Calculated properties

formula  space group  method  remark  result
La6ZnAlC2  P4/mmm  DFT (PBEsol)  -  unit-cell volume (10 atoms) 269.3 Å³
Ga5P4As  I-4  DFT (PBEsol)  -  unit cell volume 411.6 Å³; number of formula units Z 2
zirconium titanate (ZrTiO4)  I-4m2  r²SCAN+D3(BJ)-ATM  -  unit cell volume (12 atoms) 153.6 Å³
HgC4F6  P-1  r²SCAN+D4  -  conventional cell volume (11 atoms) 153.7 Å³
CdHgZnTe3  C2  DFT (PBEsol)  doubtful: it relaxed to a cell whose proportions differ from the given one's by over 8%  unit cell volume 385.6 Å³; number of atoms in the cell 12
lithium selenogallate (LiGaSe2)  R3m  PET-OMAD-S (machine-learned potential)  -  unit cell volume (hexagonal axes, 12 atoms) 274.8 Å³
Sr2MgNpO6  P21/c  r²SCAN+U  -  volume of the conventional unit cell (Z = 2) 272.2 Å³; volume per atom 13.61 Å³
KGeVCl6  P312  r²SCAN+rVV10  -  cell volume V 242.1 Å³; number of formula units Z 1; volume per atom 26.90 Å³
Pt2InSe3  R-3m  r²SCAN+rVV10  -  cell volume V (hexagonal axes, 36 atoms) 826.2 Å³
arsenic nitride (AsN)  P213  DFT (r2SCAN)  -  unit cell volume 110.7 Å³; number of formula units Z 4; volume per atom 13.84 Å³
MgCdS2  R-3m  DFT (r2SCAN)  -  cell volume (hexagonal axes) 227.9 Å³; number of atoms in the cell 12; volume per atom 18.99 Å³
cubic niobium mononitride  -  PET-OMAD-S (machine-learned potential)  -  volume of the unit cell 83.99 Å³; number of atoms in the cell 8
rutile tantalum dioxide  P42/mnm  MACE-MPA-0 (machine-learned potential)  -  unit-cell volume (6 atoms) 71.71 Å³
PbSb2O3S3  Cm  MACE-MPA-0 (machine-learned potential)  -  cell volume 361.6 Å³; number of formula units Z 2; volume per atom 20.09 Å³
TiCoSi  P-62m  DFT (r2SCAN)  -  conventional cell volume 114.4 Å³; number of formula units Z 3
chalcopyrite AIS  -  HSEsol  -  cell volume V (Z = 4) 381.6 Å³
Al5Ga3As6Sb2  Cm  DFT (r2SCAN)  -  unit-cell volume 780.2 Å³; number of atoms in the cell 32
Au2CoSn  Fm-3m  DFT (r2SCAN)  not the ground state; doubtful  unit cell volume 281.7 Å³; number of atoms in the cell 16
TlSe-type InGaTe2  I4/mcm  MS-PBEl  -  cell volume 491.6 Å³; number of formula units Z 4
CoCu4Sn  F-43m  PET-OMat-S (machine-learned potential)  not the ground state  cell volume (24 atoms) 325.2 Å³
C13H9ClN2O2S  P-1  r²SCAN+rVV10  -  cell volume V 586.3 Å³; number of formula units Z 2; volume per atom 10.47 Å³
Al3Ga5C2O8  P1  DFT (LDA)  -  cell volume V 231.9 Å³; number of atoms in the cell 18
La9Ta2PoO21  P1  r²SCANh  -  cell volume V 1010 Å³; number of atoms in the cell 66
Ga2Se5  P-1  r²SCAN+rVV10  -  unit cell volume (14 atoms) 358.0 Å³
Al5P3Sb2  I-4m2  DFT (PBEsol)  -  conventional cell volume 473.7 Å³; number of formula units Z 2
Co2Ni3PtGe6  Pm  DFT (PBEsol)  -  unit-cell volume 157.3 Å³; number of atoms in the cell 12
Zr5VNb6  Imm2  DFT (r2SCAN)  -  unit cell volume 470.1 Å³; number of formula units Z 2
MgSc3Pt2  P4/mmm  HISS  -  conventional cell volume (Z = 1) 115.2 Å³
Ni2GeSi  P21  DFT (r2SCAN)  -  unit cell volume 95.62 Å³; number of formula units Z 2; volume per atom 11.95 Å³
YNiSb  F-43m  vdW-DF2  -  volume of the unit cell 279.6 Å³; number of formula units Z 4
pentacopper silicide (Cu5Si)  P-62m  DFT (r2SCAN)  -  unit cell volume (Z = 1) 69.07 Å³
Y11Ge10  I4/mmm  DFT (r2SCAN)  -  cell volume (84 atoms) 1966 Å³; volume per atom 23.41 Å³